Computed values

At the r2SCAN level, CaPtAl<sub>4</sub>Ge<sub>2</sub> (No. 166) shows a density of states at the Fermi level with spin-orbit coupling of 0.29 per eV per atom.